Computed values

hexagonal nickel(II) sulfide
functional: optB88-vdW
unit cell volume: 54.08 Å³
number of atoms in the cell: 4

YInSc2Al2N6 [No. 5]
functional: PET-OMAD-S (machine-learned potential)
unit cell volume: 265.3 Å³
number of atoms in the cell: 24

MgCd3Te4 [No. 115]
functional: DFT-LDA
unit cell volume: 260.1 Å³
number of atoms in the cell: 8

Zr3ON [No. 148]
functional: HSE06 hybrid DFT
unit cell volume (hexagonal axes): 427.1 Å³
number of formula units Z: 6

LiFe2OF5 [No. 5]
functional: PBE+U
unit cell volume: 216.2 Å³
number of atoms in the cell: 18

Cs2HgF4 [No. 139]
functional: DFT (PBEsol)
unit cell volume: 309.2 Å³
number of formula units Z: 2

NaYbS2 [No. 166]
functional: DFT (PBEsol)
unit cell volume (hexagonal axes, Z = 3): 255.1 Å³

Sr2Ga3Al5 [P-4m2]
functional: GAM
unit cell volume: 206.1 Å³
number of formula units Z: 1

manganese aluminum boride MAB phase
functional: SevenNet-l3i5 (machine-learned potential)
unit cell volume: 90.95 Å³
number of formula units Z: 2
volume per atom: 9.095 Å³

PH3S [No. 2]
functional: r²SCAN+rVV10
unit cell volume (Z = 2): 144.8 Å³
volume per atom: 14.48 Å³

In5AlN3P3 [P3m1]
functional: DFT (PBEsol)
unit cell volume: 230.7 Å³
number of formula units Z: 1

AmBi [No. 166]
functional: vdW-DF2
unit cell volume (hexagonal axes): 229.1 Å³
number of formula units Z: 3
volume per atom: 38.18 Å³

MgHgZn2S4 [No. 6]
functional: r2SCAN meta-GGA
unit cell volume: 174.5 Å³
number of formula units Z: 1

Li3Fe3Te2O12 [P2]
functional: r2SCAN meta-GGA
unit cell volume: 206.6 Å³
number of formula units Z: 1
volume per atom: 10.33 Å³

Sc5AsTe5 [No. 12]
functional: r²SCAN+rVV10
unit cell volume (22 atoms): 572.7 Å³

HgMg3Te4 [No. 38]
functional: DFT-LDA
unit cell volume: 520.3 Å³
number of atoms in the cell: 16